Computed values

## MnCoAl2 [No. 123]
r2SCAN meta-GGA results
magnetisation: 0.60 T
spin polarisation at Fermi level: -10 %

## Co2Ni5Pt [Immm]
r2SCAN meta-GGA results
magnetisation: 0.99 T
spin polarisation at Fermi level: -72 %

## Ba10CuZn4W5O30 [No. 12]
r2SCAN meta-GGA results
magnetisation: 0.017 T

## Mn3Rh2Te8 [No. 12]
r2SCAN+rVV10 results
magnetisation: 0.39 T
spin polarisation at Fermi level: 72 %

## Ba8Ga2Sn [No. 12]
r2SCAN meta-GGA results
magnetisation: 0.047 T
spin polarisation at Fermi level: 80 %

## Ag4FeF8 [No. 12]
r2SCAN+U results
magnetisation: 0.22 T
spin polarisation at Fermi level: 92 %

## KSr(CO3)2 [No. 15]
r2SCAN meta-GGA results
magnetisation: 0.078 T
spin polarisation at Fermi level: -100 %

## Na3Pu3SnSe8 [R-3m]
r2SCAN+rVV10 results
magnetisation: 0.42 T
spin polarisation at Fermi level: 84 %